{"formula": "Ba2AuAl", "sg": "#160", "xc": "r2SCAN+rVV10", "energy above hull [meV/atom]": 53, "cohesive energy [eV/atom]": 3.47, "states at Fermi level [per eV per atom]": 0.68, "unenhanced Sommerfeld coefficient [mJ/(mol K²)]": 6.40, "density [g/cm³]": 5.17, "formation energy with spin-orbit coupling [eV/atom]": -0.488}
{"formula": "SrYMg30O32", "sg": "#123", "xc": "r2SCAN", "energy above hull [meV/atom]": 98, "cohesive energy [eV/atom]": 5.20, "states at Fermi level [per eV per atom]": 0.03, "unenhanced Sommerfeld coefficient [mJ/(mol K²)]": 3.8, "density [g/cm³]": 3.71}
{"formula": "Y2AuZn3", "sg": "Fmmm", "xc": "r2SCAN", "energy above hull [meV/atom]": 13, "cohesive energy [eV/atom]": 3.27, "states at Fermi level [per eV per atom]": 0.59, "unenhanced Sommerfeld coefficient [mJ/(mol K²)]": 8.34, "density [g/cm³]": 7.81, "formation energy with spin-orbit coupling [eV/atom]": -0.603}
{"formula": "LaAuZn2", "sg": "#38", "xc": "r2SCAN", "energy above hull [meV/atom]": 63, "cohesive energy [eV/atom]": 3.11, "states at Fermi level [per eV per atom]": 0.52, "unenhanced Sommerfeld coefficient [mJ/(mol K²)]": 4.92, "density [g/cm³]": 9.43, "formation energy with spin-orbit coupling [eV/atom]": -0.544}
{"formula": "TiV5W6", "sg": "#71", "xc": "r2SCAN", "energy above hull [meV/atom]": 44, "cohesive energy [eV/atom]": 6.36, "states at Fermi level [per eV per atom]": 0.95, "unenhanced Sommerfeld coefficient [mJ/(mol K²)]": 26.8, "density [g/cm³]": 13.28, "formation energy with spin-orbit coupling [eV/atom]": -0.026}
{"formula": "Hf3Pt12Sn", "sg": "#123", "xc": "r2SCAN", "energy above hull [meV/atom]": 0.0, "cohesive energy [eV/atom]": 6.63, "states at Fermi level [per eV per atom]": 0.13, "unenhanced Sommerfeld coefficient [mJ/(mol K²)]": 4.8, "density [g/cm³]": 19.25, "formation energy with spin-orbit coupling [eV/atom]": -0.938}
{"formula": "Sr2EuPtO6", "sg": "#14", "xc": "r2SCAN", "energy above hull [meV/atom]": 0.0, "cohesive energy [eV/atom]": 5.14, "states at Fermi level [per eV per atom]": 0.50, "unenhanced Sommerfeld coefficient [mJ/(mol K²)]": 11.8, "density [g/cm³]": 7.30, "formation energy with spin-orbit coupling [eV/atom]": -2.320}
{"formula": "FeNi14Al", "sg": "#38", "xc": "r2SCAN", "energy above hull [meV/atom]": 66, "cohesive energy [eV/atom]": 4.66, "states at Fermi level [per eV per atom]": 1.05, "unenhanced Sommerfeld coefficient [mJ/(mol K²)]": 39.7, "density [g/cm³]": 8.74}
{"formula": "Sc3Zr2NbN6", "sg": "#12", "xc": "r2SCAN", "energy above hull [meV/atom]": 60, "cohesive energy [eV/atom]": 6.85, "states at Fermi level [per eV per atom]": 0.31, "unenhanced Sommerfeld coefficient [mJ/(mol K²)]": 8.8, "density [g/cm³]": 5.98}
{"formula": "Ba2Pt4AgSb3", "sg": "#115", "xc": "r2SCAN", "energy above hull [meV/atom]": 0.0, "cohesive energy [eV/atom]": 4.54, "states at Fermi level [per eV per atom]": 0.41, "unenhanced Sommerfeld coefficient [mJ/(mol K²)]": 9.7, "density [g/cm³]": 10.66, "formation energy with spin-orbit coupling [eV/atom]": -0.772}
{"formula": "Y2ScRu", "sg": "#62", "xc": "r2SCAN", "energy above hull [meV/atom]": 21, "cohesive energy [eV/atom]": 4.96, "states at Fermi level [per eV per atom]": 0.55, "unenhanced Sommerfeld coefficient [mJ/(mol K²)]": 5.20, "density [g/cm³]": 5.36}
{"formula": "Cs3Ce2ThS6", "sg": "#12", "xc": "r2SCAN+rVV10", "energy above hull [meV/atom]": 12, "cohesive energy [eV/atom]": 5.06, "states at Fermi level [per eV per atom]": 0.59, "unenhanced Sommerfeld coefficient [mJ/(mol K²)]": 16.7, "density [g/cm³]": 4.92, "formation energy with spin-orbit coupling [eV/atom]": -2.070}
{"formula": "Pd3RhO6", "sg": "#65", "xc": "r2SCAN", "energy above hull [meV/atom]": 101, "cohesive energy [eV/atom]": 4.04, "states at Fermi level [per eV per atom]": 0.29, "unenhanced Sommerfeld coefficient [mJ/(mol K²)]": 6.8, "density [g/cm³]": 7.63}
{"formula": "Li2Cd5O5", "sg": "#12", "xc": "r2SCAN", "energy above hull [meV/atom]": 48, "cohesive energy [eV/atom]": 3.18, "states at Fermi level [per eV per atom]": 0.04, "unenhanced Sommerfeld coefficient [mJ/(mol K²)]": 1.1, "density [g/cm³]": 6.79}
{"formula": "ScHf2Al2", "sg": "#127", "xc": "r2SCAN", "energy above hull [meV/atom]": 85, "cohesive energy [eV/atom]": 5.13, "states at Fermi level [per eV per atom]": 0.88, "unenhanced Sommerfeld coefficient [mJ/(mol K²)]": 10.35, "density [g/cm³]": 7.53, "formation energy with spin-orbit coupling [eV/atom]": -0.343}
{"formula": "Zr3CSbN", "sg": "#164", "xc": "r2SCAN", "energy above hull [meV/atom]": 115, "cohesive energy [eV/atom]": 6.52, "states at Fermi level [per eV per atom]": 0.52, "unenhanced Sommerfeld coefficient [mJ/(mol K²)]": 7.32, "density [g/cm³]": 7.34, "formation energy with spin-orbit coupling [eV/atom]": -1.179}